Calculated properties

formula & space group & method & max. static d$_{eff}$ (all polarizations parallel) [pm/V] & static Kurtz–Perry effective NLO coefficient d$_{KP}$ [pm/V] \\
\hline
GaZr2(PO4)3 & R-3c & the static χ⁽²⁾, static, by perturbation theory & 0.00 & 0.00 \\